Calculated properties

Within r²SCAN+rVV10, InTh$_{4}$Te$_{3}$ [Im$\bar{3}$m] is found to have a cell volume of 458.6 Å³ and a number of formula units Z of 2. Within DFT (r2SCAN), FeSn$_{2}$ [I4/mcm] is found to have a cell volume V (12 atoms) of 230.6 Å³. Within r²SCAN+U, mullite-type Mn2YO5 is found to have a cell volume of 350.7 Å³, a number of atoms in the cell of 32 and a volume per atom of 10.96 Å³. Within r²SCAN+U, NaMn(CO$_{3}$)$_{2}$ [P$\bar{1}$] is found to have a unit cell volume of 104.3 Å³ and a number of atoms in the cell of 10.